Simulation summary

HSE06 run on CsIn2AcBr6 [R3] finished: theoretical bandgap = 3.9 eV
r²SCAN run on Pb2PtNpO6 [C2/m] finished: energy above the ground-state hull = 43 meV/atom, cohesive energy per atom = 5.10 eV per atom, crystal density = 10.44 g/cm³, E_form (SOC) = -1.794 eV per atom
SevenNet-0 (machine-learned potential) run on NbPt2Co [P4/mmm] (remark: without LO-TO splitting) finished: highest-frequency Γ mode without LO–TO splitting = 176 cm⁻¹
r2SCAN+rVV10 run on C14H18O2 [P-1] finished: 2p orbital population per C atom (occupied states) = 2.9, DOS-weighted average of E − E_VBM over occupied C 2p states = -4.59 eV, 1s orbital population per H atom (occupied states) = 0.7, DOS-weighted average of E − E_VBM over occupied H 1s states = -4.99 eV, 2p orbital population per O atom (occupied states) = 4.7, DOS-weighted average of E − E_VBM over occupied O 2p states = -3.70 eV